Simulation summary

Task: estimate the MS0 result for a neutral N interstitial in Ca5InSi2 (Fmmm) (32-atom cell, from the pure elements) (remark: doubtful: it includes the strain energy of another functional's geometry).
Answer: formation energy -1.04 eV